Calculated properties

formula  space group  case  theory  result
β-TaLi3O4  C2/c  T/K = 300  DFT-r2SCAN  cubic anharmonic force as a percentage of the harmonic force at classical thermal displacements 16; percentage contribution of four-phonon processes to the scattering of heat-carrying phonons 7; Wigner coherence term as a percentage of total κL 23
Cu2O4Se  P21/c  T/K = 300  DFT-r2SCAN  cubic anharmonic force as a percentage of the harmonic force at classical thermal displacements 17; percentage contribution of four-phonon processes to the scattering of heat-carrying phonons 8; Wigner coherence term as a percentage of total κL 8
BaSnTeO6  P-31c  at 600 K  DFT-r2SCAN  cubic anharmonic force as a percentage of the harmonic force at classical thermal displacements 18; percentage contribution of four-phonon processes to the scattering of heat-carrying phonons 11; Wigner coherence term as a percentage of total κL 10
CaV2O10P2  Fdd2  T/K = 300  r2SCAN+U  cubic anharmonic force as a percentage of the harmonic force at classical thermal displacements 13; percentage contribution of four-phonon processes to the scattering of heat-carrying phonons 17; Wigner coherence term as a percentage of total κL 18
lanthanum bismuth oxide LaBiO4  C2/c  T/K = 600  DFT-r2SCAN  cubic anharmonic force as a percentage of the harmonic force at classical thermal displacements 23; percentage contribution of four-phonon processes to the scattering of heat-carrying phonons 9; Wigner coherence term as a percentage of total κL 19
SrCu2B2O6  I-42m  T/K = 300  DFT-r2SCAN  cubic anharmonic force as a percentage of the harmonic force at classical thermal displacements 14
YPS4  I41/acd  T/K = 600  DFT-r2SCAN  cubic anharmonic force as a percentage of the harmonic force at classical thermal displacements 23; percentage contribution of four-phonon processes to the scattering of heat-carrying phonons 10; Wigner coherence term as a percentage of total κL 37
Ga(SO4)F  P-1  at 300 K  DFT-r2SCAN  cubic anharmonic force as a percentage of the harmonic force at classical thermal displacements 12; percentage contribution of four-phonon processes to the scattering of heat-carrying phonons 20; Wigner coherence term as a percentage of total κL 6
barium manganese hafnium oxide Ba4Mn3HfO12  R-3m  T/K = 600  r2SCAN+U  cubic anharmonic force as a percentage of the harmonic force at classical thermal displacements 20; percentage contribution of four-phonon processes to the scattering of heat-carrying phonons 10; Wigner coherence term as a percentage of total κL 18
AlZnON  Pca21  T/K = 600  DFT-r2SCAN  cubic anharmonic force as a percentage of the harmonic force at classical thermal displacements 21; percentage contribution of four-phonon processes to the scattering of heat-carrying phonons 10; Wigner coherence term as a percentage of total κL 3
barium strontium calcium telluride BaSr2CaTe4  P2/m  T/K = 600  r2SCAN+rVV10  cubic anharmonic force as a percentage of the harmonic force at classical thermal displacements 28; percentage contribution of four-phonon processes to the scattering of heat-carrying phonons 18; Wigner coherence term as a percentage of total κL 10
ruthenium titanium germanide Ru2TiGe  Fm-3m  T/K = 600  DFT-r2SCAN  cubic anharmonic force as a percentage of the harmonic force at classical thermal displacements 15; percentage contribution of four-phonon processes to the scattering of heat-carrying phonons 18; Wigner coherence term as a percentage of total κL 1
In4SbAs3  P-43m  T/K = 300  r2SCAN+rVV10  cubic anharmonic force as a percentage of the harmonic force at classical thermal displacements 19; percentage contribution of four-phonon processes to the scattering of heat-carrying phonons 22; Wigner coherence term as a percentage of total κL 1
MnCrVSe4  Cm  at 600 K  DFT-r2SCAN  cubic anharmonic force as a percentage of the harmonic force at classical thermal displacements 27; percentage contribution of four-phonon processes to the scattering of heat-carrying phonons 10; Wigner coherence term as a percentage of total κL 12
omega-Zr  P6/mmm  at 600 K  DFT-r2SCAN  cubic anharmonic force as a percentage of the harmonic force at classical thermal displacements 18; percentage contribution of four-phonon processes to the scattering of heat-carrying phonons 15; Wigner coherence term as a percentage of total κL 2
AlB2-type CrB2  -  T/K = 300  DFT-r2SCAN  cubic anharmonic force as a percentage of the harmonic force at classical thermal displacements 14; percentage contribution of four-phonon processes to the scattering of heat-carrying phonons 5; Wigner coherence term as a percentage of total κL 0.00